Calculated properties

[r²SCAN] Ga4N2PAs (Cm): unit-cell volume = 258.8 Å³, number of atoms in the cell = 16, volume per atom = 16.18 Å³